Calculated properties

[SevenNet-l3i5 (machine-learned potential)] CsCl (No. 216): cell volume V (8 atoms) = 507.1 Å³, volume per atom = 63.39 Å³
[optB88-vdW] CrNb7 (No. 65): cell volume V (Z = 2) = 275.3 Å³
[r2SCAN+U+rVV10] AgFeO4Se (No. 19): cell volume V (28 atoms) = 360.9 Å³
[GGA-PBEsol] Ti2ZrMg3N6 (No. 12): cell volume V = 245.8 Å³, number of formula units Z = 2
[r2SCAN, at 300 K with vibrations] AlCr2C MAX phase (No. 194): cell volume V (Z = 2) = 91.36 Å³
[HSE06] MnBa2O3 (No. 71): cell volume V (Z = 2) = 206.3 Å³
[r²SCAN] InIrS (Pmn21): cell volume V (Z = 6) = 332.3 Å³
[r2SCAN+rVV10] Be2WC2 (No. 194): cell volume V (Z = 2) = 80.40 Å³
[r2SCANh] Li12Ge2S5 (R-3m): cell volume V (hexagonal axes, 114 atoms) = 1810 Å³
[SevenNet-0 (machine-learned potential)] FeNi (No. 166): cell volume V (hexagonal axes, Z = 3) = 67.63 Å³
[r2SCAN+U] PuTlKBr6 (No. 163): cell volume V = 720.7 Å³, number of formula units Z = 2
[vdW-DF-cx] Al8Mn4Zr (No. 139): cell volume V = 366.5 Å³, number of formula units Z = 2
[GGA-PBE] AuSrSi3 (No. 107): cell volume V = 197.3 Å³, number of atoms in the cell = 10, volume per atom = 19.73 Å³
[r2SCAN+rVV10] K2As (No. 166): cell volume V (hexagonal axes, Z = 6) = 592.0 Å³
[r²SCAN] Lu2O (P-3m1): cell volume V = 55.60 Å³, number of atoms in the cell = 3
[GGA-PBEsol] Ni5CoO8 (No. 216) (remark: doubtful): cell volume V = 519.5 Å³, number of formula units Z = 4, volume per atom = 9.276 Å³
[r²SCAN] Hg2Pt3O8 (C2/m): cell volume V = 345.5 Å³, number of atoms in the cell = 26
[GGA-PBE] SnSi5C6 (No. 8): cell volume V (24 atoms) = 272.9 Å³
[WC] ordered In0.5Ga0.5Ni (No. 123): cell volume V (4 atoms) = 54.00 Å³
[r²SCAN] SrHCl (No. 194): cell volume V (Z = 2) = 119.6 Å³, volume per atom = 19.93 Å³
[r²SCAN] Mn2RhSn3 (Cmmm): cell volume V = 240.8 Å³, number of formula units Z = 2
[r2SCAN+U] W6Fe3Mn12NiNaO36 (No. 1): cell volume V (59 atoms) = 701.5 Å³
[rev-vdW-DF2] SnMg2ZnO5 (No. 156): cell volume V = 107.5 Å³, number of formula units Z = 1, volume per atom = 11.94 Å³
[r²SCAN] Mg3Cd (P63/mmc): cell volume V = 170.8 Å³, number of atoms in the cell = 8
[r²SCAN] Ti2ZrHfSi8 (No. 38): cell volume V = 368.0 Å³, number of formula units Z = 2, volume per atom = 15.33 Å³
[GFN1-xTB (tight binding)] SiC4 (No. 160): cell volume V (hexagonal axes) = 228.5 Å³, number of atoms in the cell = 30
[GGA-PBEsol] Ag2CuPd6V3 (No. 65): cell volume V (Z = 2) = 340.9 Å³
[GGA-PBE] FeNi3 (No. 139): cell volume V (Z = 2) = 88.90 Å³
[r²SCAN] ThAu2Si2 (I4/mmm): cell volume V (Z = 2) = 191.5 Å³
[LDA] C49-TiSi2: cell volume V (Z = 4) = 163.3 Å³
[LDA] PbCoLa (No. 129): cell volume V = 139.5 Å³, number of formula units Z = 2
[r²SCAN] VNbY2O8 (No. 82): cell volume V (24 atoms) = 291.5 Å³